DFT results

Calculations on Nb12Sn3Sb (Pmmm) with DFT (r2SCAN) yield a D(E_F) with spin-orbit interaction of 1.43 per eV per atom.

With DFT (r2SCAN), we obtain for Ca₂Pt₃AuAl₄ (P-4m2) a D(E_F) with spin-orbit interaction of 0.50 per eV per atom.